Simulation summary

r2SCAN predicts that YMnSe3 (space group Pnma, orthorhombic) has an incompressibility of 73 GPa.